formula & symmetry & method & remark & result \\
\hline
Cr2O3 & R-3c, No. 167 & BLYP & - & unit cell volume (hexagonal axes) 303.3 Å³; number of atoms in the cell 30 \\
HgZnTe2 & Pmc21, No. 26 & Stillinger-Weber (force field) & - & conventional cell volume 247.4 Å³; number of formula units Z 2 \\
W2Cu3Co3 & Amm2, No. 38 & PBEsol & - & volume of the unit cell 188.9 Å³; number of formula units Z 2 \\
γ-GaSe & R3m, No. 160 & optB88-vdW & - & cell volume (hexagonal axes) 314.5 Å³; number of formula units Z 6 \\
V2S5 & P21/m, No. 11 & LDA & - & volume of the conventional unit cell (Z = 2) 261.5 Å³ \\
α-HGaO2 & Pnma & MACE-MPA-0 (machine-learned potential) & - & conventional cell volume (16 atoms) 136.4 Å³ \\
Y2WO6 & P212121, No. 19 & r2SCAN & - & unit cell volume (Z = 4) 468.0 Å³; volume per atom 13.00 Å³ \\
KLuS2 & P63/mmc, No. 194 & HSE03 & - & unit cell volume (8 atoms) 200.3 Å³ \\
MnNiPd3 & Cmcm & r2SCAN & - & unit cell volume (Z = 4) 280.2 Å³ \\
Cs2GeI4Br2 & I4/mmm, No. 139 & r²SCAN+rVV10 & - & volume of the conventional unit cell 700.2 Å³; number of formula units Z 2 \\
SnBi2Te4 & F222 & PBE & - & cell volume V 1011 Å³; number of atoms in the cell 28 \\
ScV2O6 & Cm, No. 8 & r²SCAN+U+rVV10 & - & unit-cell volume 231.1 Å³; number of formula units Z 2 \\
Sc3CO2 & Immm, No. 71 & r²SCAN+rVV10 & - & unit-cell volume (12 atoms) 137.6 Å³; volume per atom 11.47 Å³ \\
rock-salt SnTe & Fm-3m & rVV10 & - & cell volume 270.2 Å³; number of atoms in the cell 8 \\
CsPbLaF6 & Cmcm & PBE & - & unit-cell volume 712.8 Å³; number of formula units Z 4 \\
MnWO4 & P2/c & PET-OMat-S (machine-learned potential) & not the ground state & volume of the unit cell 146.4 Å³; number of formula units Z 2 \\
La6Co2Pd & P-31m, No. 162 & r²SCAN+rVV10 & - & cell volume 286.8 Å³; number of formula units Z 1 \\
Bi2HgPdO6 & R3, No. 146 & r2SCAN & - & volume of the unit cell (hexagonal axes, 30 atoms) 425.1 Å³; volume per atom 14.17 Å³ \\
BaLaIr2Ge6 & Amm2, No. 38 & HSE06 & - & volume of the unit cell (Z = 2) 407.4 Å³; volume per atom 20.37 Å³ \\
Ca3S2Te & P-3m1, No. 164 & PBEsol & - & volume of the unit cell (Z = 1) 150.2 Å³ \\
CdHgS2 & R3m & SCAN+rVV10 & - & unit-cell volume (hexagonal axes) 605.6 Å³; number of formula units Z 6 \\
CeAsS & Pnma, No. 62 & r2SCAN & - & unit cell volume 276.4 Å³; number of atoms in the cell 12 \\
thiospinel MnCr2S4 & - & r²SCAN+D3 & D3 may have made this false & unit cell volume 1012 Å³; number of atoms in the cell 56 \\
InS & Cmcm & HSE12 & - & cell volume V (Z = 4) 177.9 Å³ \\